r²SCAN run on Am3SbO3 in C2/m finished: on-site magnetic moment m_Sb = -0.24 Bohr magnetons
r²SCAN+U run on KNa2CeBr6 in R3 finished: on-site magnetic moment m_Ce = 1.01 Bohr magnetons
r²SCAN+U run on Li2PuF6 in P-31m finished: on-site magnetic moment m_Pu = 3.52 Bohr magnetons
r²SCAN+rVV10 run on PaS2Br2 in C2/m finished: on-site magnetic moment m_Pa = 0.88 Bohr magnetons
r²SCAN run on U2O2Te in I4/mmm finished: on-site magnetic moment m_U = 2.27 Bohr magnetons, on-site magnetic moment m_O = -0.03 Bohr magnetons
r²SCAN run on Pt2FeAl in I4/mmm finished: on-site magnetic moment m_Pt = 0.19 Bohr magnetons, on-site magnetic moment m_Fe = 3.18 Bohr magnetons, on-site magnetic moment m_Al = -0.05 Bohr magnetons
r²SCAN+U run on NiAsO2 in R-3m finished: on-site magnetic moment m_Ni = 1.62 Bohr magnetons, on-site magnetic moment m_O = 0.03 Bohr magnetons
r²SCAN+rVV10 run on PaHTeBr in R3m finished: on-site magnetic moment m_Pa = 0.77 Bohr magnetons, on-site magnetic moment m_Te = -0.05 Bohr magnetons
r²SCAN+rVV10 run on RbCeBeSe3 in P2_1/m finished: on-site magnetic moment m_Ce = 1.00 Bohr magnetons
r²SCAN run on Nb2MnCo9 in P4/mmm finished: on-site magnetic moment m_Nb = -0.33 Bohr magnetons, on-site magnetic moment m_Mn = 3.52 Bohr magnetons
r²SCAN+U run on quadruple perovskite CeCu3Cr4O12 finished: on-site magnetic moment m_Ce = 0.04 Bohr magnetons
r²SCAN run on CuNiMnS4 in Imma finished: on-site magnetic moment m_Ni = -0.81 Bohr magnetons, on-site magnetic moment m_Mn = 2.86 Bohr magnetons
r²SCAN+U run on CaMnTi(PO4)3 in Cc finished: on-site magnetic moment m_Mn = 3.28 Bohr magnetons
r²SCAN run on TiMn2Co in F-43m finished: on-site magnetic moment m_Ti = -0.09 Bohr magnetons, on-site magnetic moment m_Co = 1.28 Bohr magnetons
r²SCAN+U run on YbU(BO3)2 in R-3 finished: on-site magnetic moment m_Yb = -0.51 Bohr magnetons, on-site magnetic moment m_U = 2.14 Bohr magnetons
r²SCAN run on Co6Ni5Pt in Immm finished: on-site magnetic moment m_Pt = 0.37 Bohr magnetons